compound; symmetry; functional; atomic volume [A^3/atom]
Cu₆CdFe₂Sn₃S₁₂; I-4; r²SCAN; 20.2